DFT results

Ti3Co3RuAl (C2221), +6.75% [100]/[010] shear strain by CHGNet 0.3.0 (machine-learned potential) => energy relative to the unstrained structure 6.273 meV atom⁻¹, shear component of the stress tensor 2.351 GPa
Cs2SiH6 (Fm-3m), +1% uniaxial strain along [001] by PBEsol => energy relative to the unstrained structure -0.013 meV atom⁻¹, uniaxial stress (+ tensile, − compressive) 0.230 GPa
monoclinic aluminum niobate, -2% biaxial strain parallel to (001) by SOGGA => energy relative to the unstrained structure 12.60 meV atom⁻¹, mean in-plane stress (negative in compression) -8.480 GPa
Pt2CoPdNi4Si4 (Amm2), +1% biaxial strain parallel to (001) by PET-OMat-S (machine-learned potential) => energy relative to the unstrained structure 2.225 meV atom⁻¹, mean in-plane stress (negative in compression) 2.812 GPa